First-principles data

Within r2SCAN, Au2Mg2Ba [I4/mmm, no. 139] is found to have an a-axis lattice constant of 4.468 Å, a c-axis lattice parameter of 12.66 Å, a crystal density of 7.619 g/cc and a mean nearest-neighbour distance of 2.919 Å.
GaIn3Sb4 [P-43m, no. 215] (temperature: 600 K) was studied in r2SCAN+rVV10, where its frequency ω at which the normalized cumulative κL reaches 50% equals 30 1/cm and its frequency ω at which the normalized cumulative κL reaches 90% equals 75 1/cm.
C14 Al2Zr was studied in r2SCAN, where its shear modulus G equals 99.3 GPa and its tensile modulus equals 234 GPa.
RhY6Se5 [C2/m, no. 12] was studied in r2SCAN, where its heat of formation equals -1.9 eV/atom.
Cl on O's site in Ca4Ta2O9 [P21/c] (site 4e at 0.17 0.17 0.55, in the growth that favours it most) was studied in r2SCAN with HSE06 band edges (remark: further charges may be stable), where its ΔEf(q = +1) with the Fermi energy at the VBM equals -2.27 eV and its ΔEf(q = 0) with the Fermi energy at the VBM equals 2.54 eV.
Within r2SCAN shifted to the HSE06 gap, PtTl2Te3O12 [R-3m, no. 166] is found to have a refractive index in the long-wavelength limit of 2.13, a high-frequency dielectric constant ε∞ of 4.53, a real part of the complex refractive index at 589 nm of 2.21, a Δn(λ → ∞) of 0.036, a Δn at 589 nm of 0.053 and a constringence of 18.
Within HSE06 + SOC, hole transport in Sr3BaGe2 [Pmc2_1, no. 26] is found to have a thermoelectric power at 300 K and a carrier density of 1e+18 cm⁻³ of 421 μV K⁻¹, a thermoelectric power at 300 K and a carrier density of 1e+19 cm⁻³ of 230 μV K⁻¹ and a thermoelectric power at 300 K and a carrier density of 1e+20 cm⁻³ of 83 μV K⁻¹.
Within r2SCAN, PtCoZr2 [Amm2, no. 38] is found to have a N_4d(EF) of Zr in states/(eV·Zr atom) of 0.79, a N_3d(EF) of Co in states/(eV·Co atom) of 0.42 and a N_5d(EF) of Pt in states/(eV·Pt atom) of 0.13.